Computed values

At the DFT-LDA level, InAgTeSe (No. 24) shows a cell volume of 461.7 Å³ and a number of formula units Z of 4.

At the r2SCAN+rVV10 level, cadmium selenide (CdSe) (No. 176) shows a cell volume (12 atoms) of 417.1 Å³ and a volume per atom of 34.76 Å³.

At the DFT (r2SCAN) level, Sn7In (No. 215) shows a cell volume (Z = 1) of 283.2 Å³ and a volume per atom of 35.40 Å³.

At the DFT (PBEsol) level, CoPt3 (No. 221) shows a cell volume (Z = 1) of 56.21 Å³.

At the r2SCAN+SOC level, SnLa2SrO6 (No. 148) shows a cell volume (hexagonal axes, 30 atoms) of 468.9 Å³.

According to CHGNet 0.3.0+D3(BJ) (machine-learned potential), Sn4HfSe10 (No. 164) has a cell volume of 368.0 Å³, a number of atoms in the cell of 15 and a volume per atom of 24.53 Å³.

According to DFT (PBE), FeCo2Si (No. 225) has a cell volume of 177.5 Å³ and a number of atoms in the cell of 16.

At the HSEsol level, Hg7PbCs16I8Br24 (No. 8) shows a cell volume (Z = 2) of 4816 Å³.